Q: What does PET-MAD-S 1.6 (machine-learned potential) give for LaCN₂F (space group Cmcm)?
A: The unit-cell volume is 267.1 Å³ and the number of formula units Z is 4.

Q: What does r²SCAN give for Cd₂(BO₃)F (space group Pnma)?
A: The cell volume V is 346.4 Å³ and the number of formula units Z is 4.

Task: estimate the PET-OMat-S (machine-learned potential) result for ReRu (space group P3̄m1).
Answer: cell volume (4 atoms) 57.68 Å³ and volume per atom 14.42 Å³

Q: What does r²SCAN give for IrS₂ (space group P3̄m1)?
A: The conventional cell volume (Z = 1) is 52.92 Å³ and the volume per atom is 17.64 Å³.

Task: estimate the GGA-PBEsol result for LiCoBr₄ (space group I4̄).
Answer: cell volume V (12 atoms) 344.7 Å³

Task: estimate the r²SCAN result for Sc3Nb2InB8Sb (space group P3m1).
Answer: conventional cell volume 183.9 Å³ and number of atoms in the cell 15

Q: What does GGA-PBEsol give for HfVCN (space group P3m1)?
A: The volume of the unit cell (Z = 1) is 40.49 Å³.

Q: What does PET-MAD-S 1.6 (machine-learned potential) give for In₂GaSb₃ (space group Imm2)?
A: The cell volume (12 atoms) is 394.4 Å³.